Task: estimate the r2SCAN+U+rVV10 result for Cs2VBr5Cl (Fmm2).
Answer: T_Curie 2.0 K, mean-field ordering temperature 2.8 K, Θ_CW 2.8 K, total magnon bandwidth W_mag 3.6 meV, spin-wave stiffness constant D 11 meV Å² and exchange stiffness 0.02 pJ/m